First-principles data

- TaRhAu [No. 44]: r²SCAN principal component of the electric field gradient at the rhodium site -7.02 ×10²¹ V/m², Rh quadrupolar asymmetry parameter η_Q 0.40
- C10H12N2NiO6S2 [No. 2]: r²SCAN+rVV10 principal component of the electric field gradient at the nitrogen site -6.96 ×10²¹ V/m², N quadrupolar asymmetry parameter η_Q 0.20, magnitude of C_Q(N) 3.44 MHz, highest nuclear quadrupole resonance frequency of nitrogen 2.75 MHz, principal component of the electric field gradient at the nickel site -5.81 ×10²¹ V/m², Ni quadrupolar asymmetry parameter η_Q 0.12